[r2SCAN+rVV10] KLi2TaS4 (I-42m): cell volume (Z = 2) = 372.2 Å³
[r2SCAN+rVV10] LiCaGe2 (Pnma): cell volume (Z = 4) = 331.8 Å³
[r2SCAN meta-GGA] Sc2Zr (C2/m): cell volume = 291.0 Å³, number of formula units Z = 4
[PBE+D3(BJ)] NaLiCl2 (P4/mmm): cell volume = 76.53 Å³, number of formula units Z = 1
[PET-OMat-S (machine-learned potential)] Ag3Sb11 (Cm): cell volume (28 atoms) = 962.7 Å³
[PET-OMAD-S (machine-learned potential)] WTi2Al (P42/mmc): cell volume = 124.7 Å³, number of formula units Z = 2
[r2SCAN+rVV10] Ni2SbTe (P-6m2): cell volume (4 atoms) = 69.92 Å³
[HSE12s] NiAl4 (I4/m): cell volume (10 atoms) = 144.2 Å³, volume per atom = 14.42 Å³
[r2SCAN+rVV10] P4O7Se (P-1): cell volume = 374.4 Å³, number of atoms in the cell = 24, volume per atom = 15.60 Å³
[rev-vdW-DF2] Ti7SiC8 (P3m1): cell volume (Z = 1) = 188.7 Å³
[DFT (PBEsol)] Hg2Ge2PAs3 (P1): cell volume = 390.7 Å³, number of atoms in the cell = 16
[r2SCAN meta-GGA] Ni7InAs2 (I4/mmm): cell volume (Z = 2) = 259.0 Å³, volume per atom = 12.95 Å³
[HSE06 hybrid DFT] MoAl3 (P63/mmc): cell volume = 118.9 Å³, number of formula units Z = 2, volume per atom = 14.86 Å³
[optB88-vdW] HfRu2Si2 (I4/mmm): cell volume = 156.1 Å³, number of atoms in the cell = 10
[PET-OMat-S (machine-learned potential)] Li2BeSiTe4 (I-4): cell volume = 446.2 Å³, number of atoms in the cell = 16
[Vashishta (force field)] alpha-quartz silica (P3121): cell volume = 113.2 Å³, number of atoms in the cell = 9, volume per atom = 12.58 Å³
[HSE03] AlLa (Pm-3m): cell volume = 55.02 Å³, number of formula units Z = 1, volume per atom = 27.51 Å³
[r2SCAN+D4] orthorhombic perovskite barium zirconium sulfide: cell volume = 499.0 Å³, number of formula units Z = 4
[HSE06 hybrid DFT] Zn2STe (R3m): cell volume (hexagonal axes) = 584.0 Å³, number of formula units Z = 6, volume per atom = 24.33 Å³
[r2SCAN meta-GGA] AgCuGa2O4 (P-6m2): cell volume (Z = 1) = 91.84 Å³
[GFN1-xTB (tight binding)] hexagonal indium nitride: cell volume (4 atoms) = 69.66 Å³
[r2SCAN meta-GGA] Cu2ZnPbS4 (I-4): cell volume (16 atoms) = 330.3 Å³
[r2SCAN+U+rVV10] NaCa2MnCl8 (P2/m): cell volume (Z = 1) = 303.1 Å³
[HSE06 hybrid DFT] Cu2SiTe3 (Cc): cell volume (24 atoms) = 631.2 Å³